| Crystal | Space group | System | Method | Remark | Result |
|---|---|---|---|---|---|
| KNOF₂ | Pnma, No. 62 | holes | r2SCAN with spin–orbit coupling | The holes are so heavy that they may hop rather than move in bands, which the calculation assumes | absolute Seebeck coefficient S(T = 300 K) at doping level N = 1e+18 cm⁻³ 877 μV/K; absolute Seebeck coefficient S(T = 300 K) at doping level N = 1e+19 cm⁻³ 678 μV/K; absolute Seebeck coefficient S(T = 300 K) at doping level N = 1e+20 cm⁻³ 480 μV/K; absolute Seebeck coefficient S(T = 300 K) at doping level N = 1e+21 cm⁻³ 281 μV/K |
| GeAt₄O₁₂ | P-1, No. 2 | substitutional Cl on the O site, site 2i at 0.16 0.24 0.88 | DFT-HSE06 | - | (-1/+1) charge transition level above the VBM 2.22 eV; (-1/+1) charge transition level below the CBM 1.08 eV |